Simulation summary

- hexagonal LiRhCdSn in #186: r²SCAN+rVV10 unit cell volume 140.2 Å³, number of atoms in the cell 8, volume per atom 17.52 Å³
- Ni4Pd4Ag in I4/mmm: DFT-r2SCAN unit cell volume 239.4 Å³, number of atoms in the cell 18
- monoclinic Nb6AlIn2C3 in #8: BEEF-vdW unit-cell volume 373.4 Å³, number of atoms in the cell 24, volume per atom 15.56 Å³
- orthorhombic LiAgCuBr4 in #74: r²SCAN+U+rVV10 cell volume 646.8 Å³, number of atoms in the cell 28
- Ge3N4 in I-43d: PET-MAD-S 1.6 (machine-learned potential) cell volume (28 atoms) 314.6 Å³
- rhombohedral BaSe (barium selenide) in #160: SCAN+rVV10 unit cell volume (hexagonal axes) 433.2 Å³, number of atoms in the cell 12
- hexagonal BN (boron nitride) in #187: DFT (LDA) cell volume 34.00 Å³, number of formula units Z 2, volume per atom 8.499 Å³
- trigonal Fe3Co2Pt in #164: DFT-PBEsol cell volume (6 atoms) 71.26 Å³
- tetragonal Nb2Ir5Pd in #123: DFT-r2SCAN unit cell volume (8 atoms) 119.0 Å³
- monoclinic Sr2CaIn2As4 in #12: DFT-r2SCAN conventional cell volume (Z = 2) 493.9 Å³
- Ti3Au2NiGaAl2 in Amm2: DFT-PBEsol unit cell volume 275.7 Å³, number of atoms in the cell 18
- NaCs3BrICl2 in P4/mmm: DFT-PBEsol cell volume 346.0 Å³, number of formula units Z 1
- orthorhombic La3Cu4P4 in #71: DFT-r2SCAN unit cell volume (Z = 2) 401.7 Å³
- orthorhombic V4MoRu3 in #47: DFT-r2SCAN unit-cell volume (Z = 1) 108.6 Å³, volume per atom 13.58 Å³
- orthorhombic BeCd2O3 in #44: DFT-HSE06 cell volume (12 atoms) 148.4 Å³
- triclinic Sm3(BO3)S3 in #2: DFT-r2SCAN cell volume (Z = 2) 348.0 Å³, volume per atom 17.40 Å³